Simulation summary

Formula; Symmetry; Case; Theory; Result
Cu2PtTi; P21/m; -; r²SCAN; "CIELAB lightness L* 79; color coordinate a* -1; colour coordinate b* 4; chroma C* 4"
tantalum(V) nitride (Ta3N5); Cmcm; germanium on the tantalum site, Wyckoff site 8f, x = 0, y = 0.13, z = 0.56, chemical potentials fixed by the decomposition phases; r²SCAN with HSE06 band edges; "ΔE_f(q = +3) with the Fermi energy at the VBM 1.07 eV; ΔE_f(q = +2) with the Fermi energy at the VBM 1.85 eV; ΔE_f(q = -1) with the Fermi energy at the VBM 4.49 eV"
GaCdSbS; R3m; -; r²SCAN+rVV10; "distance to the convex hull 14 meV atom⁻¹; atomisation energy per atom 3.04 eV atom⁻¹; calculated density 5.21 g/cm³; E_form (SOC) -0.481 eV atom⁻¹"
Hg5Se2Te3; R3m; -; MACE-MPA-0+D3(BJ) (machine-learned potential); average volume per atom 33.1 Å³/atom
Ti4MoCu3; P4/mmm; -; r²SCAN; "mean density of states in a window of roughly ±0.2 eV centred on E_F 0.784 states/eV per atom; spin polarization around the Fermi energy 0.38 %; largest local magnetic moment (spin contribution) 0.758 Bohr magnetons"
In2Cs; Imma; -; r²SCAN; "unit-cell edge length a 5.381 Å; b-axis lattice constant 9.480 Å; c-axis lattice parameter 8.619 Å; calculated density 5.477 g/cm³; mean nearest-neighbor separation 3.301 Å"
CuNi5; P-6m2; -; r²SCAN; "nearest-neighbour spacing d(Ni–Ni) 2.45 Å; nearest-neighbour spacing d(Cu–Cu) 2.46 Å"
ZnCu2GeSe2S2; Fmm2; -; r²SCAN; CBM effective mass 0.13 mₑ